Computed values

* In$_3$AsSb$_2$ (Imm2): r2SCAN cell volume V (Z = 2) 394.7 Å³, volume per atom 32.89 Å³
* MnCo$_3$Pt$_2$Ni$_2$ (P$\bar{4}$m2): LDA cell volume V 91.80 Å³, number of atoms in the cell 8
* CsC$_8$ (P6/mmm): PBEsol cell volume V 125.3 Å³, number of atoms in the cell 9, volume per atom 13.92 Å³
* Li$_3$As (P6$_3$/mmc): r2SCAN cell volume V 127.5 Å³, number of atoms in the cell 8
* TlEu$_2$Se$_3$ (Immm): r2SCAN+rVV10 cell volume V 346.3 Å³, number of atoms in the cell 12
* La$_2$NiAl$_4$Ge$_2$ (I4/mmm): r2SCAN cell volume V 363.0 Å³, number of atoms in the cell 18
* Cu2MgO3 (Cmmm): r2SCAN+U cell volume V 124.4 Å³, number of atoms in the cell 12
* Y$_2$Pt$_4$AgAl$_3$ (P$\bar{4}$m2): r2SCAN cell volume V 185.5 Å³, number of atoms in the cell 10, volume per atom 18.55 Å³
* LiAuAl$_2$S$_4$ (I$\bar{4}$): PBEsol cell volume V (Z = 2) 318.4 Å³, volume per atom 19.90 Å³
* OsGe$_2$ (C2/m): MACE-MPA-0 (a learned potential that was trained on PBE), at its own relaxed structure and not DFT's cell volume V (Z = 4) 191.3 Å³
* TaWMo$_2$ (Cmmm): EAM (force field) cell volume V 129.8 Å³, number of atoms in the cell 8
* SrCuBiSe$_3$ (P2$_1$/m): PET-OMAD-S+D3(BJ) (machine-learned potential) cell volume V 291.9 Å³, number of atoms in the cell 12
* K4UPu3O12 (Immm): r2SCAN cell volume V 632.8 Å³, number of formula units Z 2
* cubic perovskite SrTaO3 (Pm-3m): HSE06 cell volume V (5 atoms) 65.16 Å³, volume per atom 13.03 Å³
* Rb$_2$SnBr$_2$Cl$_2$ (I4/mmm): r2SCAN+rVV10 cell volume V (Z = 2) 512.4 Å³
* TaSn$_4$S$_8$Se$_2$ (P3m1): r2SCAN+rVV10 cell volume V 343.6 Å³, number of atoms in the cell 15
* NiFeO(AsO4) (C2/c): PBE+U cell volume V 391.4 Å³, number of atoms in the cell 32, volume per atom 12.23 Å³
* Tl$_2$Mn(SeO$_4$)$_2$·6H$_2$O (P2$_1$/c): r2SCAN+U cell volume V (Z = 2) 727.9 Å³
* KLi$_2$SbTe$_4$ (I$\bar{4}$2m): r2SCAN+rVV10 cell volume V (16 atoms) 537.4 Å³, volume per atom 33.59 Å³
* LaCuTe (Pnma): r2SCAN cell volume V 332.5 Å³, number of atoms in the cell 12
* Ga$_2$NP (P$\bar{4}$m2): PBEsol+D3 cell volume V 62.47 Å³, number of atoms in the cell 4
* Zn$_4$BeO$_5$ (Imm2): r2SCAN cell volume V (Z = 2) 213.0 Å³, volume per atom 10.65 Å³
* Mg$_4$Fe$_4$Co$_2$AlGe$_6$ (Cmm2): r2SCAN cell volume V 547.1 Å³, number of atoms in the cell 34, volume per atom 16.09 Å³
* Fe$_7$Co (R$\bar{3}$m): r2SCAN cell volume V (hexagonal axes, Z = 3) 277.9 Å³
* BiSbS$_3$ (R3m): LDA cell volume V (hexagonal axes, Z = 3) 330.9 Å³
* C15 CaNi$_2$: r2SCAN cell volume V (Z = 8) 361.0 Å³
* MnCo2Pb (Fm-3m): PBEsol cell volume V 216.7 Å³, number of formula units Z 4
* Sc4Mn4Si3Ge (Pm): r2SCAN cell volume V 203.6 Å³, number of atoms in the cell 12
* Ti$_4$C$_3$O (Cmmm): r2SCAN cell volume V 160.3 Å³, number of formula units Z 2
* ZnGa$_2$Se$_4$ (P$\bar{4}$2m): PBEsol cell volume V (7 atoms) 163.6 Å³
* WAs (Pnma): r2SCAN cell volume V (8 atoms) 130.6 Å³, volume per atom 16.32 Å³
* TiSn$_2$S$_5$Se (P3m1): optB88-vdW cell volume V 204.0 Å³, number of formula units Z 1